{"compound": "orthorhombic MgTiN2", "space_group": "No. 59", "method": "PBEsol+SOC", "hole mass (harmonic mean over directions) [m_e]": 0.468}
{"compound": "cubic CaSiO3 perovskite", "system": "under 3 GPa pressure", "method": "GLLB-SC", "remark": "doubtful", "hole mass (harmonic mean over directions) [m_e]": 0.906}
{"compound": "tetragonal NaAgZnSiTe4", "space_group": "No. 82", "method": "r2SCAN meta-GGA", "remark": "doubtful", "hole mass (harmonic mean over directions) [m_e]": 0.335}
{"compound": "Ba2MoWO8", "space_group": "P2/c", "system": "2 + 2 superlattice", "method": "r2SCAN meta-GGA", "remark": "doubtful", "hole mass (harmonic mean over directions) [m_e]": 3.166}